DFT (LDA) gives TaMoRuCo2Rh3 (space group Pm) (remark: doubtful: it includes the strain energy of another functional's geometry) a mixing energy relative to TaMoRuCo5 and TaMoRuRh5 in the Amm2 structure of 34.77 meV/atom.